Simulation summary

1. BiFeIrO6 (P-31c): r2SCAN+U plasma frequency ωp 1.39 eV, RMS Fermi velocity 1.88 ×10⁵ m/s, product of resistivity and mean free path 53.4 ×10⁻¹⁶ Ω m², lowest plasma frequency ωp 0.67 eV, max. plasma freq. 1.63 eV, ρλ product along the best axis 39.5 ×10⁻¹⁶ Ω m²